DFT results

r2SCAN run on orthorhombic InMnY [Amm2] finished: unit cell volume = 711.9 Å³, number of atoms in the cell = 30